r2SCAN+U run on K3UCl7 (Cm) finished: energy above hull = 29 meV/atom, density = 2.88 g/cm³
r2SCAN run on Os₃ZrBa₄O₁₂ (R3̄m) finished: energy above hull = 25 meV/atom, cohesive energy = 5.99 eV/atom, density = 8.18 g/cm³, formation energy with spin-orbit coupling = -2.372 eV/atom
r2SCAN run on Sr2HgO2Br2 (C2/m) finished: energy above hull = 0.0 meV/atom, cohesive energy = 3.93 eV/atom, density = 5.71 g/cm³, formation energy with spin-orbit coupling = -2.164 eV/atom
r2SCAN run on NaLa2SbO6 (R-3) finished: energy above hull = 30 meV/atom, cohesive energy = 5.64 eV/atom, density = 6.26 g/cm³, formation energy with spin-orbit coupling = -2.787 eV/atom
r2SCAN+U+rVV10 run on MoAg₂CsBr₈ (P1̄) finished: energy above hull = 62 meV/atom, density = 4.68 g/cm³
r2SCAN run on HgK₃Rb₃F₈ (R3̄m) finished: energy above hull = 14 meV/atom, cohesive energy = 3.48 eV/atom, density = 3.77 g/cm³, formation energy with spin-orbit coupling = -2.652 eV/atom
r2SCAN run on AgFrF₆ (R3̄m) finished: energy above hull = 0.0 meV/atom, density = 4.87 g/cm³, formation energy with spin-orbit coupling = -1.515 eV/atom
r2SCAN+U run on PdCoP₂O₇ (C2) finished: energy above hull = 60 meV/atom, density = 4.43 g/cm³
r2SCAN+rVV10 run on Au₂Rb₆I₃Br (C2/m) finished: energy above hull = 44 meV/atom, cohesive energy = 2.77 eV/atom, density = 4.27 g/cm³, formation energy with spin-orbit coupling = -1.198 eV/atom
r2SCAN run on AlSr₃N₃ (P6₃/m) finished: energy above hull = 49 meV/atom, cohesive energy = 4.31 eV/atom, density = 4.10 g/cm³
r2SCAN run on ReBa₂RbN₄ (P2₁) finished: energy above hull = 0.0 meV/atom, cohesive energy = 4.82 eV/atom, density = 6.05 g/cm³, formation energy with spin-orbit coupling = -0.872 eV/atom
r2SCAN+U+rVV10 run on VInCl₄ (C2/c) finished: energy above hull = 136 meV/atom, density = 3.25 g/cm³
r2SCAN run on MgCa₃Li₂Si₂N₆ (C2/m) finished: energy above hull = 0.0 meV/atom, cohesive energy = 4.75 eV/atom, density = 2.96 g/cm³
r2SCAN run on ZnCm₂(SO₄)₂(TeO₃)₂ (P1̄) finished: energy above hull = 0.0 meV/atom, cohesive energy = 4.83 eV/atom, density = 6.11 g/cm³, net moment = 0.00 μB per formula unit, formation energy with spin-orbit coupling = -1.991 eV/atom
r2SCAN+rVV10 run on Rb2K2HgBi2 (R-3m) finished: energy above hull = 5 meV/atom, cohesive energy = 1.81 eV/atom, density = 4.34 g/cm³, formation energy with spin-orbit coupling = -0.488 eV/atom
r2SCAN+rVV10 run on BiPb₂NaBr₈ (P2/m) finished: energy above hull = 37 meV/atom, cohesive energy = 2.88 eV/atom, density = 5.17 g/cm³, formation energy with spin-orbit coupling = -0.986 eV/atom